DFT results

MACE-MPA-0 (machine-learned potential) gives Ga8P3NAs4 (R3m) a unit cell volume (hexagonal axes) of 1006 Å³ and a number of formula units Z of 3.
r²SCAN predicts that MgCoNiIn (F-43m) (remark: doubtful) has a unit-cell volume (Z = 4) of 233.7 Å³.